Computed values

Within PBE0, Na on Ca's site in CaF2 (space group Fm-3m) is found to have a transition level above valence band (+1/0) of 1.07 eV and a transition level above valence band (0/-1) of 1.60 eV. Within PET-OMAD-S+D3(BJ) (machine-learned potential), an isolated sheet of Hf3TiS4Se4 (space group #8) (thickness 1 layer) is found to have a cleavage energy of 0.71 J/m². Within DFT-r2SCAN, Ti6Y2N (space group #164) is found to have a density of 4.669 g/cm³, a mean distance to the nearest neighbour of 2.297 Å, a lattice constant a of 6.400 Å, a lattice constant c of 4.802 Å and a mean distance from the Y site to its 12 nearest neighbours of 3.169 Å. Within DFT-r2SCAN, calcite-type cadmium carbonate (at T = 300 K) is found to have a cubic forces at classical thermal displacements percent of harmonic of 14, a four phonon percent of heat carrying phonons scattering of 17 and a tunnelling percent of conductivity of 7. Within DFT-HSE06, substitutional Ce on the La site in a-La2O3 (site-to-site average) (remark: this method failed its lab check; a learned potential made the glass) is found to have a transition level above valence band (+1/0) of 2.68 eV and a transition level below conduction band (+1/0) of 2.07 eV. Substitutional Ag on the Ga site in L12 Fe3Ga (space group #221) (1 out of 8) was studied in HSE03, where its density of states within about 0.4 eV of the Fermi level equals 0.509 states/eV per atom, its spin polarisation near the Fermi level equals -51.73 %, its net spin moment of the cell equals 65.59 μB and its largest spin moment on one atom equals 2.963 μB. the NiTe2/HfSe2 monolayer junction was studied in r²SCAN+rVV10, where its unrelaxed work of separation equals 0.296 J/m², its spacing equals 3.344 Å, its work function of the contact equals 4.648 eV and its change of vacuum level on adding the sheet equals 0.351 eV. Within DFT-r2SCAN, promethium oxide (space group #206) is found to have a field gradient Vzz (O) of 1.27 ×10²¹ V/m², a field gradient's asymmetry (O) of 0.76, a quadrupole coupling size (O) of 0.788 MHz and a highest NQR line (O) of 0.217 MHz. Within GFN1-xTB (tight binding), ordered Sn0.6Ge0.4 (space group #44) (at 0.5 gigapascals) is found to have a volume of 29.2 Å³ per atom. Li2CaMgAl2N4 (space group #4) was studied in DFT-r2SCAN, where its bulk modulus equals 110 GPa. Within rev-vdW-DF2, Cu3Au-type AuAg3 is found to have a lowest optical phonon at the zone centre (negative if imaginary) of 101.7 cm⁻¹. Sc5IrGa2 (space group #140) was studied in DFT-r2SCAN, where its width of hyperbolic range equals 0.00 eV and its mean interband ε2 from 800 to 2500 nm equals 45. Within r²SCAN+rVV10, a-Si–La–Zr–O–N (18.2 at.% Si, 12.7 at.% La, 5.4 at.% Zr, 58.6 at.% O and 5.1 at.% N) (remark: a learned potential made the glass) is found to have a density of 4.506 g/cm³, a Young's modulus of 85.1 GPa, a mean coordination of the cations of 5.51, a mean bond length of 2.147 Å and a formation energy of -3.21 eV/atom. a-GaGeTe (atomic ratio Ga:Ge:Te = 30:38:32) was studied in r²SCAN with HSE06's shift (remark: a learned potential made the glass), where its refractive index at 1550 nm equals 4.290. Within DFT-r2SCAN, Nb2Pt9Ga (space group #123) is found to have a mean Bader basin volume (Nb) of 11.6 Å³, a mean Bader basin volume (Pt) of 16.8 Å³ and a mean Bader basin volume (Ga) of 11.1 Å³. Within DFT (LDA), Cu3AsS4 (space group #215) is found to have a density of states within about 0.2 eV of the Fermi level of 0.320 states/eV per atom. Ba2Cu2AsSbF2 (space group #99) (-1.2% isotropic strain within the (001) plane) was studied in DFT-PBEsol, where its density of states within about 0.2 eV of the Fermi level equals 0.365 states/eV per atom and its mean in-plane stress, positive in tension equals -0.865 GPa. Within r²SCAN+rVV10, RbAgCdTe2 (space group #119) is found to have a field gradient Vzz (Rb) of -0.20 ×10²¹ V/m², a field gradient's asymmetry (Rb) of 0.00, a quadrupole coupling size (Rb) of 0.657 MHz, a highest NQR line (Rb) of 0.328 MHz, a field gradient Vzz (Ag) of -2.48 ×10²¹ V/m² and a field gradient's asymmetry (Ag) of 0.00. Within DFT-r2SCAN, Pd4Au5Zn2 (space group #10) is found to have a mean Bader basin volume (Pd) of 15.7 Å³, a mean Bader basin volume (Au) of 18.4 Å³ and a mean Bader basin volume (Zn) of 10.8 Å³. Within HSE06+SOC, CB electrons in YGaI (space group #164) is found to have a Seebeck coefficient at 900 K (doping 1e+18 per cm³) of -86 μV/K, a Seebeck coefficient at 900 K (doping 1e+19 per cm³) of -86 μV/K, a Seebeck coefficient at 900 K (doping 1e+20 per cm³) of -89 μV/K and a Seebeck coefficient at 900 K (doping 1e+21 per cm³) of -69 μV/K. Hg substituting for Sb (site 1 of 3) in BiSb3S6 (space group P21/m) (1 in 12) was studied in DFT-HSE06 (remark: doubtful: it includes the strain energy of another functional's geometry), where its substitution energy equals 1.14 eV. SrGaF6 (space group Fm-3m) was studied in DFT-r2SCAN, where its Curie temperature equals 59 K, its mean field temperature equals 131 K, its Curie Weiss temperature equals 131 K and its magnon bandwidth equals 567 meV. Holes in the valence band of yttrium sulfide (space group #62) was studied in HSE06+SOC, where its highest power factor over relaxation time (300 K) equals 5.7 ×10¹⁰ W/(m K² s), its highest power factor over relaxation time (600 K) equals 13 ×10¹⁰ W/(m K² s) and its highest power factor over relaxation time (900 K) equals 18 ×10¹⁰ W/(m K² s). Within DD-RSH-CAM, an interstitial H atom in ordered Cd0.875Zn0.125Te (space group #216) is found to have a transition level above valence band (+1/-1) of 1.37 eV and a transition level below conduction band (+1/-1) of 0.64 eV. Within r²SCAN+U, Sm2MnTiO6 (space group #14) is found to have a largest spin moment within a sphere without 4f moments of 4.17 μB and a best other order less best altermagnet of -1.7 meV per magnetic atom. Within DFT-r2SCAN, MnCo2Al4 (space group #166) is found to have a volume of 13.2 Å³ per atom. BaPdSnSb (space group Cmcm) was studied in r²SCAN+rVV10, where its unscreened plasma energy of free electrons equals 3.75 eV, its least unscreened plasma energy over polarisations equals 2.42 eV, its lowest plasmon equals 11.42 eV, its plasmonic quality −ε1/ε2 at 633 nm equals 0.18, its sunlight absorbed by an opaque piece equals 44 % and its daylight through a 10 nm film equals 33 %. Sc2SiS (space group #63) was studied in DFT-HSE06, where its calculated band gap equals 0.00 eV. Within DFT-r2SCAN, a (010)-oriented surface of Ca2AuGa (space group #38) (4.1 Å slab) is found to have a work function of 2.36 eV. ThZr3Pt4 (space group #26) was studied in DFT-r2SCAN, where its bulk modulus equals 161 GPa. Within DFT-HSE06, F on O's site next to F on O's site in Si2N2O (space group Cmc21) (remark: the host may rearrange around F_O(0)) is found to have a binding energy (positive if they attract) (between neutral defects) of 1.96 eV. Substitutional Mg on the In site in wolframite indium tantalate was studied in r²SCAN with HSE06 band edges, where its emission width at 300 K (electron capture at charge 0) equals 0.72 eV.